DFT results

## VWSi4 [No. 65]
DFT-PBE results
remark: doubtful: it includes the strain energy of another functional's geometry
formation energy: -0.40 eV/atom

## tetragonal barium tetrafluorostannate
DFT (r2SCAN) results
formation energy: -3.34 eV/atom

## ZnSO4 [I-4]
r2SCAN+rVV10 results
formation energy: -1.58 eV/atom
lab value: ZnSO4 (phase not stated): formation enthalpy = -982.8 kJ/mol (298 K, anhydrous)

## Nb2CSn MAX phase [No. 194]
PET-OMat-S (machine-learned potential) results
formation energy: -0.46 eV/atom

## Nb2AlC MAX phase [P63/mmc]
DFT (r2SCAN) results
formation energy: -0.63 eV/atom

## Li2MgTa2O7 [No. 2]
DFT (r2SCAN) results
formation energy: -2.92 eV/atom

## NaOsCl6 [No. 148]
r2SCAN+rVV10 results
formation energy: -1.04 eV/atom

## TlCuSb2Te4 [No. 36]
DFT-PBEsol results
formation energy: -0.10 eV/atom

## AgMoO3 [No. 221]
DFT-PBEsol results
formation energy: -1.37 eV/atom

## NaMgAlF6 [No. 146]
DFT (r2SCAN) results
formation energy: -3.68 eV/atom

## TaNb4Si2B [Ima2], no spin
DFT-PBE results
formation energy: -0.68 eV/atom

## PbAlI5 [No. 85]
r2SCAN+rVV10 results
formation energy: -0.71 eV/atom

## CsRbTiCl6 [F-43m]
SevenNet-l3i5 (machine-learned potential) results
formation energy: -1.87 eV/atom

## TiB2O5 [C2]
r2SCAN+rVV10 results
formation energy: -2.73 eV/atom

## ScNiRhGa4 [P4/mmm]
DFT (r2SCAN) results
formation energy: -0.64 eV/atom

## manganese tetraboride [No. 14], NSP calculation
DFT (r2SCAN) results
formation energy: -0.23 eV/atom